Compound & Space group & Theory & Result & measured \\
\hline
orthorhombic ZrW2N4 & Pbcn, No. 60 & r2SCAN, quasi-harmonic to first order & αV/3 at room temperature (r2SCAN) 3.9 ppm/°C; average linear thermal expansion coefficient from 300 to 1000 K calculated with r2SCAN 5.0 ppm/°C; thermodynamic Gruneisen parameter γth at room temperature from the r2SCAN meta-GGA 1.26; constant-volume thermal pressure coefficient at room temperature from the r2SCAN functional 3.17 MPa/K & - \\
orthorhombic PrTl2 & Cmmm, No. 65 & r2SCAN, quasi-harmonic to first order & αV/3 at room temperature (r2SCAN) 19.0 ppm/°C; thermodynamic Gruneisen parameter γth at room temperature from the r2SCAN meta-GGA 1.99; constant-volume thermal pressure coefficient at room temperature from the r2SCAN functional 2.86 MPa/K & - \\
rhombohedral RhBO3 & R-3c, No. 167 & r2SCAN, quasi-harmonic to first order & αV/3 at room temperature (r2SCAN) 4.4 ppm/°C; average linear thermal expansion coefficient from 300 to 1000 K calculated with r2SCAN 6.0 ppm/°C; thermodynamic Gruneisen parameter γth at room temperature from the r2SCAN meta-GGA 1.04; constant-volume thermal pressure coefficient at room temperature from the r2SCAN functional 2.81 MPa/K; linear thermal expansion coefficient along the a axis at room temperature (r2SCAN) 1.0 ppm/°C; αb (300 K, r2SCAN) 1.0 ppm/°C & - \\
CrB-type NbB & Cmcm, No. 63 & r2SCAN, quasi-harmonic to first order & αV/3 at room temperature (r2SCAN) 5.0 ppm/°C; average linear thermal expansion coefficient from 300 to 1000 K calculated with r2SCAN 6.2 ppm/°C; thermodynamic Gruneisen parameter γth at room temperature from the r2SCAN meta-GGA 1.50; constant-volume thermal pressure coefficient at room temperature from the r2SCAN functional 4.01 MPa/K & linear thermal expansion coefficient 12.9 10⁻⁶/K (δ, CrB type) \\
monoclinic GaVO4 & P2/c, No. 13 & r2SCAN, quasi-harmonic to first order & αV/3 at room temperature (r2SCAN) 17.3 ppm/°C; average linear thermal expansion coefficient from 300 to 1000 K calculated with r2SCAN 18.8 ppm/°C; thermodynamic Gruneisen parameter γth at room temperature from the r2SCAN meta-GGA 0.34; constant-volume thermal pressure coefficient at room temperature from the r2SCAN functional 0.67 MPa/K & - \\